Computed values

[DFT-r2SCAN] monoclinic Hf2Pd2Ga3 (No. 12): Fermi-level density of states = 0.33 per eV per atom
[DFT-r2SCAN] monoclinic YZn3Ga2 (No. 12): Fermi-level density of states = 0.20 per eV per atom
[DFT-r2SCAN] monoclinic VRh2Pt4 (No. 12): Fermi-level density of states = 0.97 per eV per atom
[DFT-r2SCAN] Ho2Pd2In (P4/mbm): Fermi-level density of states = 0.49 per eV per atom
[DFT-r2SCAN] PdPuOTe2 (P4/nmm): Fermi-level density of states = 0.94 per eV per atom
[DFT-r2SCAN] orthorhombic Ca2Mg5Ag4 (No. 69): Fermi-level density of states = 0.47 per eV per atom
[DFT-r2SCAN] rhombohedral YSc2N (No. 166): Fermi-level density of states = 0.79 per eV per atom
[DFT-r2SCAN] orthorhombic Nd2Rh3Ge5 (No. 72): Fermi-level density of states = 0.42 per eV per atom
[DFT-r2SCAN] MnPd4In3 (P4/mmm): Fermi-level density of states = 0.38 per eV per atom
[DFT-r2SCAN] orthorhombic Hf3Rh2PdGaAl2 (No. 38): Fermi-level density of states = 0.45 per eV per atom
[DFT-r2SCAN] CaPdPtGa2 (P4/nmm): Fermi-level density of states = 0.53 per eV per atom
[DFT-r2SCAN] MgPt5Zn4 (P4/mmm): Fermi-level density of states = 0.20 per eV per atom
[DFT-r2SCAN] Hf2Au (I4/mmm): Fermi-level density of states = 0.28 per eV per atom
[DFT-r2SCAN] rhombohedral Sr6NiAu2 (No. 148): Fermi-level density of states = 0.59 per eV per atom
[DFT-r2SCAN] trigonal Nb3V8W (No. 156): Fermi-level density of states = 0.61 per eV per atom
[DFT-r2SCAN] orthorhombic Y3Ag4Zn2 (No. 38): Fermi-level density of states = 0.68 per eV per atom
[DFT-r2SCAN] tetragonal Sc4RuAu3 (No. 123): Fermi-level density of states = 0.56 per eV per atom
[DFT-r2SCAN] BaScPd2Ga2 (P-3m1): Fermi-level density of states = 0.70 per eV per atom
[r2SCAN+rVV10] SrNiBi3 (Pmn21): Fermi-level density of states = 0.51 per eV per atom
[DFT-r2SCAN] tetragonal La5AuGa4Al15 (No. 107): Fermi-level density of states = 0.54 per eV per atom
[DFT-r2SCAN] orthorhombic Y2Au8Ga (No. 71): Fermi-level density of states = 0.33 per eV per atom
[DFT-r2SCAN] cubic ScIrCuAl (No. 216): Fermi-level density of states = 0.53 per eV per atom
[DFT-r2SCAN] orthorhombic Fe3Al (triiron aluminide) (No. 71): Fermi-level density of states = 0.43 per eV per atom
[DFT-r2SCAN] orthorhombic La2Au (No. 62): Fermi-level density of states = 0.89 per eV per atom
[DFT-r2SCAN] rhombohedral La2CuZnO6 (No. 148): Fermi-level density of states = 0.14 per eV per atom
[DFT-r2SCAN] orthorhombic Mg2Ga6Ge (No. 71): Fermi-level density of states = 0.33 per eV per atom
[DFT-r2SCAN] tetragonal Mn2RuRh9 (No. 123): Fermi-level density of states = 1.01 per eV per atom
[DFT-r2SCAN] orthorhombic Hf3RhO (No. 63): Fermi-level density of states = 0.41 per eV per atom
[DFT-r2SCAN] hexagonal Y3IrPd2In3 (No. 189): Fermi-level density of states = 0.72 per eV per atom
[DFT-r2SCAN] Mg2Pt9Sn (P4/mmm): Fermi-level density of states = 0.74 per eV per atom
[DFT-r2SCAN] orthorhombic La8Al2Sn (No. 71): Fermi-level density of states = 1.10 per eV per atom
[DFT-r2SCAN] Mg6Pd5Sn (Immm): Fermi-level density of states = 0.32 per eV per atom